Computed values

Within r2SCAN+U, NiMn2O6 (#162) is found to have a d ln μ/d ln V of the magnetic moment μ of 0.59 and a bulk modulus of 168 GPa.
Sc2FeAlC (#123) was studied in r²SCAN, where its d ln μ/d ln V of the magnetic moment μ equals 1.28 and its bulk modulus equals 112 GPa.